First-principles data

Task: estimate the r2SCAN+D3(BJ) result for the (010) laurionite-type SrHOI surface (d_slab = 6.3 Å).
Answer: surface ionization energy 5.3 eV

Task: estimate the HSE06 result for the (102) chalcopyrite CuAlTe2 surface (outermost layer CuAlTe2, subsurface CuAlTe2, from the bulk band edges).
Answer: surface ionization energy 5.4 eV